{"compound": "GaTaO4", "space_group": "Pnc2", "method": "r²SCANh", "unit cell volume [Å³]": 126.6, "number of atoms in the cell": 12}
{"compound": "Ga₆NSb₅", "space_group": "P3m1, trigonal", "method": "r²SCAN", "unit cell volume [Å³]": 312.5, "number of formula units Z": 1, "volume per atom [Å³]": 26.04}
{"compound": "NbRu2Mn", "space_group": "Fm-3m", "method": "SevenNet-0 (machine-learned potential)", "unit cell volume [Å³]": 240.1, "number of formula units Z": 4}
{"compound": "MnFe2Ni", "space_group": "R-3m", "method": "HSE", "unit cell volume (hexagonal axes, 12 atoms) [Å³]": 158.4}
{"compound": "InAl3As2P2", "space_group": "C2", "method": "r²SCAN", "unit cell volume (16 atoms) [Å³]": 365.7, "volume per atom [Å³]": 22.86}
{"compound": "U₂SeS", "space_group": "R3̄m, rhombohedral", "method": "r²SCAN", "unit cell volume (hexagonal axes, 12 atoms) [Å³]": 284.3}
{"compound": "NaB₁₅", "space_group": "Imma, orthorhombic", "method": "BLYP", "unit cell volume [Å³]": 516.5, "number of atoms in the cell": 64}
{"compound": "ScTeBr", "space_group": "Pmmn, orthorhombic", "method": "r²SCAN+rVV10", "unit cell volume [Å³]": 181.7, "number of formula units Z": 2, "volume per atom [Å³]": 30.29}